First-principles data

Formula	Space group	System	Method	Remark	Result
Ba4GaTaO8	#65	at a temperature of 300 K	r²SCAN	-	phonon thermal conductivity (κ_ph) 4.4 W/m·K; lattice thermal conductivity κ_l in the absence of isotopic disorder 4.4 W/m·K; lattice thermal conductivity of a polycrystal with 100 nm grains 3.1 W/m·K; lattice component of thermal diffusivity 2.0 mm²/s; C_V/V 2.23 MJ/(m³ K); anharmonic linewidth/frequency (heat-capacity-weighted, %) 2.5
Na2Nb2(P2O7)3	#176	-	r²SCAN	-	energy above the hull (EAH) 0.0 meV/atom; atomization energy per atom 5.57 eV/atom; density 2.76 g/cc
Mo5Si3(110)/CuInSe2(110) interface	-	-	r2SCAN+rVV10	this method failed a lab check: work of separation	work of separation 2.16 J/m^2
Na5Np3O12	#189	-	r²SCAN	-	ΔE_f -2.62 eV/atom
BaSrSn2Bi	#44	-	r2SCAN+rVV10	-	L* value 71; a* value -2; b* coordinate in CIELAB colour space 3; chroma (C*_ab) 3
PtGaSb	F-43m	-	r²SCAN	-	bare conduction-electron plasma energy E_p 5.61 eV; energy of the lowest-lying plasmon 14.93 eV; solar absorptance at zero transmittance 42 %; visible transmittance T_vis at a film thickness of 10 nm 22 %; absorptive part ε_2 of the interband dielectric function averaged from 800 to 2500 nm 24
RhPd3Ge4	#6	-	r²SCAN	-	density of states at the Fermi energy 0.25 per eV per atom
ordered Mg0.8Cd0.2S	#119	fluorine substitutional on sulfur (F_S), 4f site at (0, 0.5, 0.05), at the chemical potential limit giving the lowest defect formation energy	r2SCAN with HSE06 band edges	-	defect formation energy at the valence band maximum (q = +1) -0.76 eV; defect formation energy at the valence band maximum (q = 0) 1.97 eV; defect formation energy at the valence band maximum (q = -1) 4.31 eV
Cu3Sn(PO4)4	#6	-	r²SCAN	-	bulk-to-shear modulus ratio 1.63; speed of sound (longitudinal) 4.67 km s⁻¹; transverse speed of sound 2.71 km s⁻¹; Debye sound velocity v_D 3.01 km s⁻¹; Debye temperature θ_D 387 K; lower limit of lattice thermal conductivity 1.0 W/m·K
ZnAuF6	R-3	-	r²SCAN	-	nearest-neighbour Zn–F distance 2.01 Å; nearest-neighbour Au–F distance 2.02 Å
Na3Ce2ScS6	C2/m	-	r²SCAN	-	zz component of the Sc electric-field-gradient tensor in its principal axis system -0.36 ×10²¹ V/m²; asymmetry parameter of the electric field gradient at Sc 0.23; magnitude of C_Q(Sc) 1.91 MHz; highest nuclear quadrupole resonance frequency of scandium 0.406 MHz
YAgGa2	#62	-	r²SCAN	-	L* value 81; a* value 0.00; b* coordinate in CIELAB colour space -2; chroma (C*_ab) 2
Al2TeSe2	#109	tellurium on the aluminum site (Te_Al), under the most favorable growth conditions for the defect	r2SCAN+rVV10 with HSE06 band edges	further charges may be stable	defect formation energy at the valence band maximum (q = -3) 7.25 eV
La3PdAu2	#65	-	r²SCAN	-	bare conduction-electron plasma energy E_p 4.39 eV; smallest eigenvalue of the unscreened plasma frequency tensor 4.30 eV; energy of the lowest-lying plasmon 10.46 eV; LSPR quality factor −ε′/ε″ (λ = 633 nm) 0.03; solar absorptance at zero transmittance 42 %; visible transmittance T_vis at a film thickness of 10 nm 32 %
WCo3In2	#123	-	HSE	-	lowest optical phonon frequency at Γ (imaginary shown as negative) 81.11 cm^-1
BaTeO3	#4	-	r²SCAN	-	ΔE_f -2.08 eV/atom
Ni2PtNpO8	#65	-	r2SCAN+U	-	nearest-neighbour Pt–O distance 1.92 Å; nearest-neighbour Ni–O distance 1.98 Å; nearest-neighbour Np–O distance 1.98 Å
Y2Au6Al3	#167	-	r²SCAN	-	L* value 77; a* value 5; b* coordinate in CIELAB colour space 5; chroma (C*_ab) 8
KPaS2	#166	-	r2SCAN+rVV10	-	imaginary part of the interband dielectric function at 0.5 eV 10; imaginary part of the interband dielectric function at 0.75 eV 9.5; imaginary part of the interband dielectric function at 1 eV 8.8; imaginary part of the interband dielectric function at 1.25 eV 7.4; imaginary part of the interband dielectric function at 1.5 eV 5.5; imaginary part of the interband dielectric function at 2 eV 5.0
AgIrTeO6	#163	-	HSE	-	theoretical band gap E_g 0.92 eV
DL-alanine (C3H7NO2)	-	-	r2SCAN+rVV10	-	avg. Bader charge (C) 0.68 e; avg. Bader charge (H) 0.25 e; avg. Bader charge (O) -1.28 e; avg. Bader charge (N) -1.19 e
Sc4NiPt2Zn	#166	-	r²SCAN	-	reflectivity at 450 nm 29 %; reflectivity at 550 nm 33 %; reflectivity at 633 nm 45 %; reflectivity at 650 nm 48 %
Sc5Ru4Pd	#123	-	r²SCAN	-	modulus of rigidity (G) 58.3 GPa; Young's modulus of elasticity 154 GPa; Poisson ratio (ν) 0.32; density 7.38 g/cc; bulk modulus (K) 144 GPa; universal elastic anisotropy (A_U) 0.44
Cs2Li2TiO4	#2	-	r²SCAN	-	one-dimensional r.m.s. amplitude of vibration of cesium atoms at 298 K 0.140 Å; one-dimensional r.m.s. amplitude of vibration of lithium atoms at 298 K 0.125 Å; one-dimensional r.m.s. amplitude of vibration of titanium atoms at 298 K 0.093 Å; one-dimensional r.m.s. amplitude of vibration of oxygen atoms at 298 K 0.123 Å